Computed values

PET-OMat-S (machine-learned potential) predicts that PdAg3Au3In5 in P3m1 has a volume of the unit cell (12 atoms) of 271.0 Å³.

DFT-HSE06 predicts that tetragonal CrLiKO$_{4}$ in I-4, No. 82 has a volume of the unit cell of 247.5 Å³ and a number of formula units Z of 2.